| Crystal | Space group | Theory | Result |
|---|---|---|---|
| MnPd2Zn | Fm-3m | PBEsol+DMFT | maximum long-time d-shell magnetic moment in the paramagnetic phase 3.843 μB; maximum instantaneous local moment of a d shell 3.926 μB |
| Co6SiGe | Fm-3m | PBEsol+DMFT | maximum long-time d-shell magnetic moment in the paramagnetic phase 0.578 μB; maximum instantaneous local moment of a d shell 1.524 μB; m*/m_band 1.988 |